Computed values

Compound  Space group  Theory  Result
MoAsF  R3m  PBE+D3(BJ)  unit-cell volume (hexagonal axes, Z = 3) 143.6 Å³
Bi10Ge4O23  P1  r²SCAN  conventional cell volume (74 atoms) 1134 Å³
Tb5Ni2In intermetallic  I4/mcm  r²SCAN  unit cell volume (32 atoms) 789.1 Å³
iron gold arsenide (Fe2Au5As3)  Fmmm  r²SCAN+rVV10  volume of the unit cell 710.0 Å³; number of formula units Z 4
TiMo2SiC4  P3m1  LAK  unit cell volume (Z = 1) 99.52 Å³
barium strontium vanadium oxide (Ba2SrV2O8)  R-3m  r²SCAN  cell volume (hexagonal axes, 39 atoms) 601.0 Å³
HfPdCu4 intermetallic  F-43m  PBEsol  volume of the conventional unit cell 314.4 Å³; number of atoms in the cell 24
EuMn4Al8 intermetallic  I4/mmm  PBE+U  volume of the unit cell 405.9 Å³; number of atoms in the cell 26